C16H8In2O10(100) slab (I4122, No. 98), H (out of In2H) termination above a half-occupied layer of H2O4, 2 O, 2 In (out of In2H) and 2 C | r2SCAN+rVV10 | surface energy 0.3 J m⁻²
La16Si11V(001) slab (P-4, No. 81) | r²SCAN | surface energy 0.9 J m⁻²
GeSi3Ta2(102) slab (P4mm, No. 99) | r²SCAN | surface energy 2.0 J m⁻²
Co3Ni8 (C2/m), (31-2) surface, ending in Co3Ni8 over Co3Ni8 | r²SCAN | surface energy 2.2 J m⁻²
Ga2MgZr2(001) slab (P4/mbm, No. 127) | r²SCAN | surface energy 2.0 J m⁻²
BaW2O6 (C2/m), (021) surface, ending in 2 O over W | r2SCAN+U | surface energy 0.7 J m⁻²
CoMn3Ni2(0001) slab (P-3m1, No. 164) | r²SCAN | surface energy 2.6 J m⁻²
GeO2 (I41/amd), (213) surface | r²SCAN | surface energy 1.1 J m⁻²